Q: What does r²SCAN+U give for Li4Fe3MoO8 (C222)?
A: The density is 4.71 g cm⁻³ and the energy above the convex hull of competing phases is 17 meV/atom.